First-principles data

trigonal InGaPSb (space group P3m1), -1% biaxial strain in the (0001) plane; GGA-PBEsol; D(E) averaged from about 0.2 eV below to about 0.2 eV above E_F 0.195 states/eV per atom; mean magnitude of the group velocity on the Fermi surface 3.600 10⁵ m/s; E_strain 1.747 meV atom⁻¹; ⟨σ_∥⟩ (tension positive) -0.968 GPa